Formula  Space group  Functional  Result
hexagonal (OF₃)(PF₆)  P6₃  r2SCAN+rVV10  unit cell volume 260.7 Å³; number of formula units Z 2
orthorhombic Zr₃VN₄  Pmm2  DFT (r2SCAN)  unit-cell volume 89.78 Å³; number of formula units Z 1
orthorhombic TiTaHfAl₉  Fmm2  DFT (PBEsol)  volume of the conventional unit cell 770.1 Å³; number of formula units Z 4; volume per atom 16.04 Å³
monoclinic Be₂AlGe₂N₅  P2₁  DFT (r2SCAN)  cell volume V 378.0 Å³; number of atoms in the cell 40; volume per atom 9.450 Å³
monoclinic ThTi₂O₆  C2/c  SevenNet-0 (machine-learned potential)  unit cell volume 446.9 Å³; number of atoms in the cell 36
tetragonal Ba₄Cu₂OSe₂F₄  P-4m2  DFT (r2SCAN)  cell volume V 276.9 Å³; number of formula units Z 1
orthorhombic NaLaZnTe₃  Cmcm  r2SCAN+rVV10  conventional cell volume 772.3 Å³; number of formula units Z 4
stannite Cu2CdSnS4  I-42m  hybrid DFT (HSE06)  unit-cell volume 344.2 Å³; number of atoms in the cell 16
triclinic C₁₀H₁₅N₃S₈  P1  rVV10  unit cell volume 457.2 Å³; number of atoms in the cell 36
IrNi  Pmmn  PET-OMat-S (machine-learned potential)  cell volume 51.41 Å³; number of atoms in the cell 4
montroydite (HgO)  -  r2SCAN+rVV10  cell volume V (Z = 4) 128.2 Å³; volume per atom 16.02 Å³
Al4Si  I4/m  DFT (r2SCAN)  unit cell volume 153.6 Å³; number of formula units Z 2; volume per atom 15.36 Å³